{"formula": "NbV₂C₂", "sg": "R3̄m", "xc": "DFT-PBEsol", "unit cell volume (hexagonal axes) [Å³]": 163.6, "number of atoms in the cell": 15}
{"formula": "Ru₂N", "sg": "R3̄m", "xc": "PET-OMat-S (machine-learned potential)", "conventional cell volume (hexagonal axes, 9 atoms) [Å³]": 100.5}